First-principles data

* monoclinic S₄SiSn₂ (P2₁/c): r²SCAN+rVV10 E_f -0.62 eV/atom
* monoclinic CoGe₄Ni₂Pd (Pm): PBEsol E_f -0.39 eV/atom